Zr2TaAl in Pmmm, no. 47 / r²SCAN / Zr 4d PDOS per atom integrated over occupied states 3.1 / Zr 4d-band center vs. E_F (occupied states) -1.65 eV / Ta 5d PDOS per atom integrated over occupied states 3.9 / Ta 5d-band center vs. E_F (occupied states) -1.39 eV / Al 3p PDOS per atom integrated over occupied states 2.3 / Al 3p-band center vs. E_F (occupied states) -2.31 eV
Rb2Pb(CO3)2 in R-3m, no. 166 / r²SCAN / d_NN(C–O) 1.29 Å / d_NN(Pb–O) 2.53 Å / d_NN(Rb–O) 2.95 Å
ZrNbGe in Pnma, no. 62 / r²SCAN / net magnetization 0.0 μB/atom
Mo2Si4O7(PO4)4 in P-1 / r2SCAN+U / main component V_zz of the EFG tensor at Mo -3.22 ×10²¹ V/m² / quadrupole asymmetry parameter for molybdenum 0.71 / absolute value of eQV_zz/h at the molybdenum nucleus 1.71 MHz / highest nuclear quadrupole resonance frequency of molybdenum 0.476 MHz
LiScPtSn in F-43m, no. 216 / PET-OMAD-S (machine-learned potential) / G_Hill 51.17 GPa / VRH Young's modulus 132.6 GPa / c11 140.9 GPa / c12 92.11 GPa / c44 83.59 GPa / Poisson's ratio ν_H in the Hill approximation 0.296
BaSi7P10 in P1, no. 1 / r²SCAN / static relative permittivity 14
VS4I in P-1, no. 2 / r2SCAN+rVV10 / avg. Bader vol. (V) 8.7 Å3 / avg. Bader vol. (S) 24.6 Å3 / avg. Bader vol. (I) 42.1 Å3
SrSn2S3 in P2_1/c, no. 14 / r2SCAN+rVV10 / ΔE_hull 52 meV atom⁻¹ / cohesive energy per atom 4.15 eV/atom / mass density 4.51 g/cm^3 / energy of formation including the spin-orbit interaction -1.123 eV/atom
TiPt6Pd in P4/mmm, no. 123, at 15 GPa / r²SCAN / softest optical mode frequency at q = 0 (negative if unstable) 94.18 cm⁻¹
Li5SbS4Cl2 in Amm2, no. 38 / r²SCAN / ΔE(VB1–VB2) 0.29 eV
LiThNS in P4/nmm, no. 129 / r²SCAN / main component V_zz of the EFG tensor at Li 0.007 ×10²¹ V/m² / quadrupole asymmetry parameter for lithium 0.00 / absolute value of eQV_zz/h at the lithium nucleus 0.0068 MHz / highest nuclear quadrupole resonance frequency of lithium 0.0034 MHz / main component V_zz of the EFG tensor at Th 35.1 ×10²¹ V/m² / quadrupole asymmetry parameter for thorium 0.00
orthorhombic Ni3Sn2 / r²SCAN / Ni 3d PDOS per atom integrated over occupied states 8.9 / Ni 3d-band center vs. E_F (occupied states) -1.95 eV / Sn 5s PDOS per atom integrated over occupied states 1.5 / Sn 5s-band center vs. E_F (occupied states) -8.08 eV / Sn 5p PDOS per atom integrated over occupied states 2.9 / Sn 5p-band center vs. E_F (occupied states) -3.91 eV
ordered Ta1.5Nb1.5In in I4mm, no. 107 / GGA-PBEsol / v_L (polycrystal) 4.660 km/s / v_t (polycrystal) 2.452 km/s / θ_D^el 309.5 K
Zr4C5 in I4/m, no. 87 / r²SCAN / formation enthalpy -0.2 eV/atom
Sr3Pd2Au3 in Cmcm, no. 63 / r²SCAN / DOS at the Fermi level (SOC included) 0.35 per eV per atom
barium orthogermanate in P2_1/m, no. 11 / r²SCAN / average on-site force constant of Ba 99 N/m / average on-site force constant of Ge 586 N/m / average on-site force constant of O 186 N/m